r²SCAN+rVV10 with HSE06 band edges predicts that Mg-site Li in MgZnSe2 [No. 8] (Wyck. 2a, frac. coords. 0 0 0) (remark: further charges may be stable) has an acceptor ionization energy (0/-1) of 0.66 eV and a (0/-1) CTL below the CBM of 2.33 eV.